Calculated properties

## orthorhombic Ag<sub>2</sub>SbOF<sub>5</sub> in Imm2, orthorhombic
SevenNet-0+D3(BJ) (machine-learned potential) results
volume of the conventional unit cell: 343.2 Å³
number of formula units Z: 2
volume per atom: 19.07 Å³

## monoclinic LuInSc<sub>2</sub>Tl<sub>4</sub>Se<sub>8</sub> in C2/m, monoclinic
DFT-r2SCAN results
cell volume V: 865.4 Å³
number of atoms in the cell: 32

## monoclinic Au<sub>8</sub>Mn<sub>3</sub>Cu in C2/m, monoclinic
HISS results
volume of the conventional unit cell: 407.7 Å³
number of formula units Z: 2

## Ti2Mo2C3 in P-1
DFT-r2SCAN results
volume of the unit cell: 80.20 Å³
number of atoms in the cell: 7

## monoclinic HfZr<sub>2</sub>O<sub>6</sub> in P2<sub>1</sub>/c, monoclinic
DFT-r2SCAN results
unit-cell volume (Z = 4): 421.6 Å³

## rhombohedral Li<sub>3</sub>AgBr<sub>4</sub> in R-3m, rhombohedral
DFT-PBEsol results
unit cell volume (hexagonal axes, 24 atoms): 497.9 Å³
volume per atom: 20.74 Å³

## NiPtF6 in R-3
DFT-HSE06 results
unit cell volume (hexagonal axes): 301.3 Å³
number of atoms in the cell: 24

## orthorhombic TiNiSi
DFT-r2SCAN results
cell volume V (12 atoms): 155.5 Å³
volume per atom: 12.96 Å³

## rhombohedral CdTlSbTe in R3m, rhombohedral
DFT (LDA) results
unit cell volume (hexagonal axes): 417.7 Å³
number of formula units Z: 3

## orthorhombic Tl<sub>2</sub>Ag<sub>2</sub>GeTe<sub>4</sub> in Fmm2, orthorhombic
vdW-DF-cx results
unit-cell volume: 1034 Å³
number of atoms in the cell: 36
volume per atom: 28.72 Å³

## hexagonal LuAgO<sub>2</sub> in P6<sub>3</sub>/mmc, hexagonal
r²SCAN+D3(BJ) results
volume of the unit cell: 123.4 Å³
number of atoms in the cell: 8

## monoclinic Ga<sub>2</sub>Al<sub>2</sub>As<sub>2</sub>PSb in P2, monoclinic
DFT-HSE06 results
volume of the unit cell: 189.9 Å³
number of atoms in the cell: 8

## monoclinic NpSnBr<sub>5</sub> in P2<sub>1</sub>/m, monoclinic
r²SCAN+rVV10 results
unit cell volume: 453.7 Å³
number of atoms in the cell: 14

## AlW3 in Fm-3m
RPBE results
cell volume V (Z = 4): 253.3 Å³

## hexagonal Hg<sub>3</sub>AsS<sub>4</sub>Cl in P6<sub>3</sub>mc, hexagonal
r²SCAN-L results
cell volume V: 455.6 Å³
number of atoms in the cell: 18

## tetragonal ZrCu<sub>3</sub>S<sub>4</sub> in I-42m, tetragonal
DFT-HSE06 results
conventional cell volume (16 atoms): 315.5 Å³
volume per atom: 19.72 Å³

## monoclinic SrCaPd<sub>2</sub>Sn<sub>4</sub>Si<sub>2</sub> in C2, monoclinic
PET-OMAD-S (machine-learned potential) results
remark: doubtful: it relaxed to a cell whose proportions differ from the given one's by over 8%
unit cell volume (20 atoms): 458.0 Å³
volume per atom: 22.90 Å³

## hexagonal BaAg<sub>5</sub> in P6/mmm, hexagonal
DFT-r2SCAN results
cell volume V (6 atoms): 136.7 Å³

## orthorhombic CaMg<sub>5</sub>Cu<sub>2</sub> in Immm, orthorhombic
DFT (LDA) results
unit-cell volume: 324.0 Å³
number of formula units Z: 2

## monoclinic Sn<sub>4</sub>PbGeS<sub>2</sub>Te<sub>4</sub> in Cm, monoclinic
DFT-r2SCAN results
unit cell volume: 726.6 Å³
number of formula units Z: 2
volume per atom: 30.27 Å³

## tetragonal TiW<sub>2</sub>Al<sub>5</sub> in P4/mmm, tetragonal
DFT-r2SCAN results
unit cell volume (8 atoms): 121.2 Å³

## rhombohedral Zr<sub>3</sub>Si<sub>4</sub>C<sub>7</sub> in R3m, rhombohedral
vdW-DF3-opt2 results
unit-cell volume (hexagonal axes): 540.3 Å³
number of atoms in the cell: 42

## hexagonal PdAuBi in P6<sub>3</sub>/mmc, hexagonal
r²SCAN+rVV10 results
cell volume V (6 atoms): 118.9 Å³
volume per atom: 19.81 Å³

## cubic Ca<sub>3</sub>Sb<sub>2</sub> (calcium antimonide) in I-43d, cubic
DFT-r2SCAN results
cell volume (Z = 8): 1318 Å³

## monoclinic Sr<sub>2</sub>AgAuO<sub>4</sub> in C2/m, monoclinic
AM05 results
cell volume (Z = 2): 248.9 Å³

## Ga2V2S5 in R3m
DFT-r2SCAN results
cell volume (hexagonal axes): 527.3 Å³
number of atoms in the cell: 27

## orthorhombic Hf<sub>3</sub>Co<sub>4</sub>Si<sub>4</sub> in Immm, orthorhombic
DFT-r2SCAN results
volume of the conventional unit cell (Z = 2): 299.3 Å³

## tetragonal Mg<sub>2</sub>Al<sub>5</sub> in I4/mmm, tetragonal
DFT-PBE results
conventional cell volume (Z = 2): 254.3 Å³

## monoclinic Ti<sub>3</sub>IrSi<sub>4</sub> in Pm, monoclinic
DFT-r2SCAN results
cell volume (8 atoms): 115.1 Å³
volume per atom: 14.39 Å³

## triclinic InAu<sub>2</sub>Sb in P-1, triclinic
DFT-r2SCAN results
unit cell volume: 354.3 Å³
number of atoms in the cell: 16
volume per atom: 22.14 Å³

## hexagonal Hf<sub>2</sub>TiB<sub>6</sub> in P6/mmm, hexagonal
DFT-r2SCAN results
volume of the conventional unit cell: 84.87 Å³
number of formula units Z: 1

## trigonal Hg<sub>6</sub>S<sub>5</sub>Se in P3m1, trigonal
DFT (LDA) results
conventional cell volume (Z = 1): 302.2 Å³